Simulation summary

| formula | symmetry | functional | result |
|---|---|---|---|
| ZnTe | P6$_{3}$mc, No. 186 | PBE+D3 | unit-cell volume (Z = 8) 460.5 Å³; volume per atom 28.78 Å³ |
| AcCuSb2 | P4/nmm | r2SCAN+rVV10 | conventional cell volume (Z = 2) 212.5 Å³ |
| ZrHf$_{3}$N$_{4}$ | I4/mmm, No. 139 | r2SCAN | unit-cell volume 187.3 Å³; number of formula units Z 2 |
| Li3LaNp2S6 | C2/m | r2SCAN | conventional cell volume (24 atoms) 533.8 Å³; volume per atom 22.24 Å³ |
| ScPd$_{2}$Hg | Fm$\bar{3}$m, No. 225 | r2SCAN | unit-cell volume (Z = 4) 277.6 Å³ |
| Ga$_{2}$PAs | Pmc2$_{1}$, No. 26 | HSE06 | cell volume 172.8 Å³; number of atoms in the cell 8 |
| SrNiSi2 | Cmcm | PBE | unit cell volume (16 atoms) 296.0 Å³ |
| MgSc2Te4 | C2/m | HSE06 | cell volume V (14 atoms) 413.3 Å³ |